Simulation summary

Formula, Space group, Functional, Result
Al4GaN3As2, P1, PBEsol, conventional cell volume (10 atoms) 145.0 Å³
KNaGa2Ti4O12, P21/m, r2SCAN+rVV10, conventional cell volume 496.4 Å³; number of formula units Z 2
PbSn2Se2Te, Cmc2_1, PBEsol, conventional cell volume (24 atoms) 707.8 Å³
Sc4RuAg3, P4/mmm, PET-OMat-S (machine-learned potential), conventional cell volume (Z = 1) 154.6 Å³
ordered Cd0.5Mg0.5Se, Pmc2_1, PBEsol, conventional cell volume 217.4 Å³; number of atoms in the cell 8
AlBN2, Pmc21, AM05, conventional cell volume 64.75 Å³; number of atoms in the cell 8
V4Mn3Fe, Pmmm, r2SCAN, conventional cell volume (Z = 1) 106.4 Å³; volume per atom 13.30 Å³
AgAl3, I4/mmm, PBE, conventional cell volume (8 atoms) 135.8 Å³; volume per atom 16.97 Å³
LiLaSb2, P4/nmm, r2SCAN, conventional cell volume (8 atoms) 215.4 Å³
Pt9SiP20, P21/c, r2SCAN+rVV10, conventional cell volume (60 atoms) 933.0 Å³
KTP-type potassium vanadyl phosphate, -, r2SCAN+U, conventional cell volume (Z = 8) 853.8 Å³
Lu2SeO5, Aem2, rVV10, conventional cell volume (64 atoms) 905.4 Å³